{"formula": "hexagonal RbAuPo", "sg": "P6_3/mmc, No. 194", "xc": "r2SCAN with spin-orbit coupling", "band gap by r2SCAN with spin-orbit coupling [eV]": 0.49}
{"formula": "rhombohedral Tl2Sn2Te3", "sg": "R-3m, No. 166", "xc": "r2SCAN with spin-orbit coupling", "band gap by r2SCAN with spin-orbit coupling [eV]": 0.04, "topological band gap by r2SCAN [eV]": 0.00}
{"formula": "NaHgAs", "sg": "P4/nmm", "xc": "r2SCAN with spin-orbit coupling", "band gap by r2SCAN with spin-orbit coupling [eV]": 0.00, "topological band gap by r2SCAN [eV]": 0.00}
{"formula": "rhombohedral SnAsTe", "sg": "R-3m, No. 166", "xc": "r2SCAN with spin-orbit coupling", "band gap by r2SCAN with spin-orbit coupling [eV]": 0.00}